Simulation summary

1. TiPd2Zn2In (P-3m1): DFT (r2SCAN) cell volume (6 atoms) 95.10 Å³
2. Ni3Ge (Fm-3m): DFT (LDA) volume of the conventional unit cell (16 atoms) 170.9 Å³
3. KGaHF3 (P4bm): r²SCAN+rVV10 cell volume 167.9 Å³, number of atoms in the cell 12
4. CaMo2O4 (Cmcm): DFT (PBEsol) unit-cell volume (28 atoms) 309.8 Å³
5. BaNi2GeSi (I4mm): DFT (LDA) conventional cell volume 182.9 Å³, number of formula units Z 2
6. CaAu2 (I4/mmm): DFT (r2SCAN) volume of the unit cell (6 atoms) 128.2 Å³, volume per atom 21.37 Å³
7. PbSn (Pmma): DFT (PBEsol) conventional cell volume 152.1 Å³, number of formula units Z 2
8. CuNpS2 (P21/c): DFT (r2SCAN) volume of the unit cell (Z = 4) 313.4 Å³
9. CdMnSnO4 (P4122): hybrid DFT (HSE06) conventional cell volume (28 atoms) 370.4 Å³
10. Y3NiIn3Ga2 (P-62m): DFT (r2SCAN) volume of the unit cell (Z = 1) 193.6 Å³, volume per atom 21.51 Å³
11. Sc3RhO6 (R-3): r²SCAN+rVV10 unit cell volume (hexagonal axes, Z = 3) 346.8 Å³
12. Gd(NO3)(OH)2 (P21): HSE06+D3 unit cell volume (Z = 2) 177.3 Å³, volume per atom 9.850 Å³
13. NaPO2F2 (P-1): DFT (r2SCAN) cell volume 344.4 Å³, number of atoms in the cell 24
14. NiAsP (Pmn21): DFT (r2SCAN) unit cell volume (Z = 2) 89.82 Å³, volume per atom 14.97 Å³
15. YHSe (P-6m2): DFT (r2SCAN) volume of the conventional unit cell (Z = 1) 50.01 Å³, volume per atom 16.67 Å³
16. ZrNi2B2 (I4/mmm): r²SCAN+rVV10 cell volume (10 atoms) 102.3 Å³
17. BaHf3P4 (R-3m): DFT (PBE) conventional cell volume (hexagonal axes, 24 atoms) 501.8 Å³
18. Hf2Co5NiB2 (P4/mbm): DFT (r2SCAN) unit cell volume 221.8 Å³, number of atoms in the cell 20
19. Ca6PtAg (Amm2): PET-OMAD-S (machine-learned potential) unit cell volume (Z = 2) 496.3 Å³, volume per atom 31.02 Å³
20. Y2Ga2Se (C2/m): DFT (r2SCAN) cell volume V 223.2 Å³, number of atoms in the cell 10
21. Sr3Ag2Bi4 (C2/m): r²SCAN+rVV10 unit cell volume (Z = 2) 559.6 Å³, volume per atom 31.09 Å³
22. Sc3Se2 (Pnma): DFT (r2SCAN) cell volume V (Z = 4) 399.6 Å³
23. Ca2Au2O3 (C2/m): DFT (r2SCAN) unit cell volume (28 atoms) 513.5 Å³
24. MoNiCu5 (Cm): DFT (r2SCAN) cell volume V 167.4 Å³, number of atoms in the cell 14, volume per atom 11.96 Å³